compound; space group; theory; volume [Å³ per atom]
Ti₅La₄Si₄O₂₂; C2/m, no. 12; DFT-r2SCAN; 12